Computed values

RbTlMgCl6 in P312 / HSE06 / computed minimum direct band gap: 3.71 eV / computed Eg^SOC: 3.70 eV / computed minimum direct band gap with spin-orbit coupling: 3.70 eV
K3Ce2HoS6 in C2/m / HSE06 (remark: 4f levels left out) / computed minimum direct band gap: 3.03 eV
ordered RbGa0.5Al0.5S2 in Fddd / HSE06 / computed minimum direct band gap: 4.14 eV / computed Eg^SOC: 4.14 eV
Lu2CrTh3O12 in P-42m / HSE06 / computed minimum direct band gap: 3.53 eV